Calculated properties

Compound & Space group & System & Functional & Result \\
\hline
ordered In0.5Al0.5P & #122 & substitutional Mg impurity at the Al site, in the growth limit that most favours this defect & r2SCAN with HSE06 band edges & formation energy at the VBM for charge state +1 1.86 eV; formation energy at the VBM for charge state 0 1.53 eV; formation energy at the VBM for charge state -1 1.68 eV \\
spinel ZnSc2O4 & - & Zn vacancy defect, in the growth limit that most favours this defect & r2SCAN with HSE06 band edges & formation energy at the VBM for charge state +4 2.57 eV; formation energy at the VBM for charge state +3 2.88 eV; formation energy at the VBM for charge state +2 3.35 eV; formation energy at the VBM for charge state -1 5.97 eV; formation energy at the VBM for charge state -2 7.02 eV \\
α-zinc diphosphide & - & P vacancy defect, Wyckoff position 8b at (0.01, 0.02, 0.37), most favourable chemical potential limit for the defect & r2SCAN with HSE06 band edges & formation energy at the VBM for charge state +1 1.65 eV; formation energy at the VBM for charge state 0 2.41 eV; formation energy at the VBM for charge state -1 3.78 eV \\
Ag2InBS4 & #82 & substitutional Co impurity at the In site, in the growth limit that most favours this defect & r2SCAN with HSE06 band edges & formation energy at the VBM for charge state +2 0.82 eV; formation energy at the VBM for charge state 0 0.46 eV; formation energy at the VBM for charge state -1 1.29 eV; formation energy at the VBM for charge state -2 3.94 eV \\
CsNO2 & P3121 & Ca on Cs's site, in equilibrium with the phases into which the crystal would decompose & r2SCAN with HSE06 band edges & formation energy at the VBM for charge state +1 0.27 eV; formation energy at the VBM for charge state 0 3.25 eV; formation energy at the VBM for charge state -1 7.31 eV \\
ordered Ga0.25Al0.75N & #8 & N vacancy defect, 2a position (0.44, 0, 0.76), optimal growth conditions for forming this defect & r2SCAN with HSE06 band edges & formation energy at the VBM for charge state -3 18.55 eV \\
Zr3O3N2 & Cmcm & Ni on Zr's site, site 4c at 0 0.19 0.25, in the growth that favours it most & r2SCAN with HSE06 band edges & formation energy at the VBM for charge state +2 5.90 eV; formation energy at the VBM for charge state +1 5.72 eV; formation energy at the VBM for charge state 0 6.32 eV; formation energy at the VBM for charge state -1 7.20 eV; formation energy at the VBM for charge state -2 8.84 eV; formation energy at the VBM for charge state -3 12.68 eV \\
calcium selenogallate & #97 & Ga vacancy defect, in the growth limit that most favours this defect & r2SCAN+rVV10 with HSE06 band edges & formation energy at the VBM for charge state +2 1.15 eV; formation energy at the VBM for charge state +1 1.53 eV; formation energy at the VBM for charge state -1 3.18 eV; formation energy at the VBM for charge state -2 4.14 eV; formation energy at the VBM for charge state -3 5.83 eV \\